First-principles data

formula	space group	theory	calculated energy gap [eV]
PdRh2Se4	C2/m	HSE06	0.0
C10H16N2O8Pd	P1	r2SCAN+rVV10	3.0
YAg2In	I4/mmm	HSE06	0.0
Ca3Gd4O9	R3	HSE06	5.2